{"formula": "monoclinic La2Ni2Cu3", "sg": "C2/m, #12", "xc": "r²SCAN", "size of the Ni NMR quadrupolar coupling CQ [MHz]": 30.0, "highest Ni NQR frequency [MHz]": 15.0}
{"formula": "tetragonal Cs2SbCl6", "sg": "I4_1/amd, #141", "case": "121Sb Mössbauer spectrum", "xc": "r²SCAN+rVV10", "average Mössbauer isomer shift (IS) referenced to InSb [mm/s]": -3.67}
{"formula": "orthorhombic MoP2 (molybdenum diphosphide)", "sg": "Cmc2_1, #36", "case": "+2% biaxial strain in the (100) plane", "xc": "LDA", "lowest zone-center optical phonon frequency (negative if imaginary) [cm^-1]": 212.3}
{"formula": "tetragonal KNaMoO2F4 (111) surface", "sg": "P4/nmm, #129", "case": "O-terminated, with MoF3 beneath, from the bulk band edges", "xc": "HSE06", "VBM depth below vacuum [eV]": 8.14}
{"formula": "hexagonal LaPd4Cu", "sg": "P-6m2, #187", "xc": "r²SCAN", "Im ε_inter at ħω = 3 eV": 13, "Im ε_inter at ħω = 5 eV": 6.8}
{"formula": "Ca2Ru2Ga2C", "sg": "C2/m", "xc": "r²SCAN", "bulk modulus K [GPa]": 76}
{"formula": "cubic RhSiSe", "sg": "P2_13, #198", "xc": "HSE06", "calculated electronic band gap [eV]": 0.00}
{"formula": "rhombohedral Bi2Sn3Te6", "sg": "R-3m, #166", "xc": "HSE06", "calculated minimum direct energy gap [eV]": 0.56, "calculated fundamental gap including spin–orbit effects [eV]": 0.00}